{"formula": "Ni2ZnAl", "sg": "P4/mmm", "xc": "r²SCAN", "theoretical density [g/cm³]": 7.47, "ΔE vs. competing phases [meV per atom]": -1, "atomization energy per atom [eV atom⁻¹]": 4.06, "DOS at the Fermi level [per eV per atom]": 0.48}
{"formula": "K2Ba5Sb4", "sg": "P-42m", "xc": "r²SCAN", "theoretical density [g/cm³]": 3.73, "atomization energy per atom [eV atom⁻¹]": 3.03}
{"formula": "B1 K1 O8 S2", "sg": "P1", "xc": "r²SCAN", "theoretical density [g/cm³]": 2.56, "atomization energy per atom [eV atom⁻¹]": 4.69}
{"formula": "Ni3 S2 Y2", "sg": "R-3m", "xc": "GGA-PBEsol", "theoretical density [g/cm³]": 6.066, "mean nearest-neighbour distance [Å]": 2.347, "cell parameter a [Å]": 5.300, "cell parameter along the c axis [Å]": 14.11, "mean first-shell distance ⟨R⟩ for the Y site [Å]": 2.785}